Computed values

Calculations on In2BiS (R-3m) with r2SCAN+D4 yield a volume of the conventional unit cell (hexagonal axes) of 313.8 Å³ and a number of formula units Z of 3. Calculations on Ba₃Be₄O₁₇Pb₂Ti₄ (C2, No. 5) with r²SCAN yield a volume of the unit cell (60 atoms) of 709.8 Å³. With r²SCAN, we obtain for Cu11Mg3Al19Te37 (P1) a unit cell volume (70 atoms) of 2050 Å³. With HSE06, we obtain for HfMo₆Ti (Cmmm, No. 65) a conventional cell volume of 254.9 Å³ and a number of formula units Z of 2.